With r2SCAN+rVV10, we obtain for berlinite (AlPO4) in P3121 a cell volume V (18 atoms) of 225.7 Å³. With r2SCAN meta-GGA, we obtain for SrSiO$_{3}$ in R$\bar{3}$, #148 a cell volume V (hexagonal axes, 30 atoms) of 349.2 Å³. Calculations on SnAlBa in P$\bar{6}$m2, #187 with PET-OMat-S (machine-learned potential) yield a cell volume V of 98.28 Å³ and a number of atoms in the cell of 3. With HSE06 hybrid DFT, we obtain for YAg2Zn2 in I4/mmm a cell volume V of 197.5 Å³ and a number of formula units Z of 2. With HSE06 hybrid DFT, we obtain for Hg$_{3}$CdRh$_{2}$ in Cmmm, #65 a cell volume V of 215.0 Å³ and a number of formula units Z of 2. With DFT (PBEsol), we obtain for Co$_{8}$W$_{2}$TiTa in P3m1, #156 a cell volume V (Z = 1) of 141.3 Å³. Calculations on Bi2Sb2STeSe4 in Cm with PBE+D3(BJ) yield a cell volume V of 556.1 Å³, a number of formula units Z of 2 and a volume per atom of 27.80 Å³. With r2SCAN meta-GGA, we obtain for Ga$_{3}$PdGd$_{6}$ in Amm2, #38 a cell volume V (20 atoms) of 514.8 Å³.